Q: What does r²SCAN give for CaBi2O4 (space group C2/c, #15)?
A: The electron Fröhlich parameter αe is 2.63, the electron-polaron binding energy Eb is 133 meV, the electron effective mass including polaronic renormalisation is 1.6 mₑ and the effective longitudinal optical phonon frequency is 49 meV.